Calculated properties

With DFT-HSE06, we obtain for triclinic Al(C4O4)(OH)·3H2O (P-1) a calculated lowest direct bandgap of 4.47 eV and a calculated electronic band gap Eg with SOC included of 4.45 eV.
Calculations on monoclinic Ca2GaIrO6 (P2_1/c) with DFT-r2SCAN yield an E_above_hull of 29 meV per atom, an E_coh per atom of 5.28 eV per atom, a density ρ of 6.50 g cm⁻³ and a SOC-corrected formation energy of -2.179 eV per atom.